orthorhombic Ge2 Li1 N3 [No. 36] by DFT-PBEsol -> unit-cell volume (24 atoms) 265.9 Å³
monoclinic Cd1 Hg1 Mg2 Te4 [No. 6] by DFT-PBEsol -> unit-cell volume 267.5 Å³, number of atoms in the cell 8
tetragonal magnesium dichloride [No. 136] by MACE-MPA-0 (machine-learned potential) -> unit-cell volume (Z = 2) 134.9 Å³
tetragonal Al1 Co1 Cu1 Ta1 [No. 99] by DFT-PBEsol -> unit-cell volume 52.06 Å³, number of formula units Z 1